At the r2SCAN level, V4SiTe4S4 (F-43m) shows an energy separation to the next valence band of the same spin of 0.02 eV.
According to HSE06 + SOC, SrAgScTe3 (P2_1/m, no. 11) has an undoped Seebeck coefficient along the best-conducting direction at 900 K of -49 μV/K, a thermoelectric power of the undoped crystal along its second-best conducting axis at 600 K of -206 μV/K, a thermoelectric power of the undoped crystal along its second-best conducting axis at 900 K of -158 μV/K, a 600 K undoped thermopower along the axis of third-highest σ of 344 μV/K and a 900 K undoped thermopower along the axis of third-highest σ of 301 μV/K.
At the r2SCAN+rVV10 level, bismuth diselenide (BiSe2) (C2/m, no. 12) (for T = 300 K) shows a κ-weighted median phonon group velocity for transport along the least conductive direction of 1.0 km/s and a median heat-carrier lifetime in the least thermally conductive direction of 21 ps.
According to HSE06, C at the Al position in glassy Al42.86N14.29O42.86 (remark: this method missed its lab check in oxides; a learned potential made the glass; only 3 of 6 sites gave a value) has a 1σ site-to-site variation in the vertical trap level above EV, charge state change -1 to 0 of 0.19 eV.
At the r2SCAN+rVV10 level, BaSnWO6 (P312, no. 149) shows a calculated band gap of 2.87 eV.
According to r2SCAN, Y10Ge3Te3 (P-62m, no. 189) has a shear modulus of elasticity of 41.5 GPa, a modulus of elasticity of 104 GPa, a Poisson's ratio (μ) of 0.25, a theoretical density of 5.92 g/cc, a bulk modulus of elasticity of 69.4 GPa and an elastic anisotropy (universal index) of 0.08.
At the r2SCAN+rVV10 with HSE06 band edges level, the ZnSe(110)/CeO2(110) interface shows a barrier height for holes going from ZnSe to CeO2 of 2.26 eV and a barrier height for electrons going from CeO2 to ZnSe of 1.13 eV.
At the r2SCAN level, LaPd2Pt3 (P6/mmm, no. 191) shows a La-5d N(EF) per eV per La atom of 0.20, a La-4f N(EF) per eV per La atom of 0.038, a Pd-4d N(EF) per eV per Pd atom of 0.62 and a Pt-5d N(EF) per eV per Pt atom of 0.82.
At the HSE06 level, RbCa2NpBr8 (P2/m, no. 10) shows a calculated direct band gap of 3.78 eV.
At the r2SCAN level, La2ScHfAs4 (P2/m, no. 10) shows an ωp of 3.68 eV, an rms band velocity at the Fermi level of 7.23 ×10⁵ m/s, a bulk resistivity × electron mean free path of 26.4 ×10⁻¹⁶ Ω m², a smallest principal plasma frequency of 3.58 eV, a ħω_p (max) of 3.74 eV and a resistivity–mean free path product along the best axis of 25.7 ×10⁻¹⁶ Ω m².
According to PET-MAD-S 1.6 (machine-learned potential), Li5BrI4 (I4/mmm) has a G_VRH of 13.95 GPa, a Hill-averaged Young's modulus of 34.32 GPa, a C11 of 40.89 GPa, a C12 of 10.26 GPa, a C13 of 13.60 GPa and a C33 of 34.33 GPa.
According to r2SCAN, a neutral Ir-site vacancy in Sc3Ir2Sn (P4/mmm, no. 123) (24-atom host supercell) has a mean radial displacement of the defect's first coordination shell (positive outward) of -0.004 Å and a maximum host-atom displacement of 0.092 Å.
According to r2SCAN, the (0001) surface plane of MnNb3S6 (P6_322, no. 182) (top layer half a layer of Mn, then 3 S) has a Δz of surface Mn (positive away from the slab center) of -0.36 Å.
At the r2SCAN level, LiCaSn (P-6m2, no. 187) shows an ωp of 2.49 eV, an rms band velocity at the Fermi level of 4.24 ×10⁵ m/s, a bulk resistivity × electron mean free path of 35.6 ×10⁻¹⁶ Ω m², a smallest principal plasma frequency of 2.26 eV, a ħω_p (max) of 2.59 eV and a resistivity–mean free path product along the best axis of 31.6 ×10⁻¹⁶ Ω m².
At the r2SCAN level, MgV3Ru4 (P4/mmm) shows a V–Ru nearest-neighbor distance of 2.49 Å and a Mg–Ru nearest-neighbor distance of 2.76 Å.
According to r2SCAN shifted to the HSE06 gap, Zn2AsPO7 (Cm) has a long-wavelength refractive index of 1.75, an electronic part of the relative permittivity (εel) of 3.05, a real refractive index (589 nm) of 1.77, a long-wavelength birefringence of 0.032, a birefringence (λ = 589 nm) of 0.034 and an Abbe coefficient of 56.
At the HSE06 level, the Te self-interstitial in Be2TeSe (I-42d, no. 122) shows a trap level Et − Ev (+1/+2) of 0.43 eV and a trap depth Ec − Et (+1/+2) of 2.53 eV.
According to HSE06 + SOC, conduction electrons in SrBiCuSe3 (P2_1/m, no. 11) has a (S²σ/τ)_max at T = 300 K of 6.9 ×10¹⁰ W/(m K² s), a (S²σ/τ)_max at T = 600 K of 12 ×10¹⁰ W/(m K² s) and a (S²σ/τ)_max at T = 900 K of 16 ×10¹⁰ W/(m K² s).
According to r2SCAN, a neutral Mg vacancy in Mg2Si (Pnma) (site 4c at 0.03 0.25 0.17, Mg-rich) has an E_f (unrelaxed) of 1.71 eV.
According to HSE06, Y4Bi2AsP (P2/m, no. 10) has a calculated band gap including spin-orbit coupling of 0.00 eV.
According to r2SCAN + SOC, electrons in Ag3VSeS3 (R3m) (remark: The undoped crystal's own electrons and holes change the coefficient by 10 μV/K or more up to 10¹⁸ per cm³ at 600 K and up to 10²⁰ at 900 K, and the second set's often at heavier doping and lower temperature too. Those values, of which some even have their sign reversed, hang on the gap, and on giving electrons and holes the same relaxation time. r2SCAN usually makes a gap too narrow. HSE06 gives these bands a gap of 1.67 eV; The electrons are so heavy that they may hop rather than move in bands, which the calculation assumes) has a (S²σ/τ)_max at T = 300 K of 26 ×10¹⁰ W/(m K² s), a (S²σ/τ)_max at T = 600 K of 28 ×10¹⁰ W/(m K² s) and a (S²σ/τ)_max at T = 900 K of 25 ×10¹⁰ W/(m K² s).
At the PBEsol+DMFT level, Mn5B2Sn (I4/mcm, no. 140) shows a maximum PM-phase persistent d-shell moment of 1.554 Bohr magnetons and a largest instantaneous d-shell magnetic moment of 2.386 Bohr magnetons.
At the r2SCAN level, RaSnWO6 (P21/c) shows a calculated band gap of 3.66 eV.
At the r2SCAN+rVV10 level, a film of Ba3SnO(100) on RuS2(100) (remark: this method failed a lab check: work of separation) shows a work of separation of 1.53 J m-2.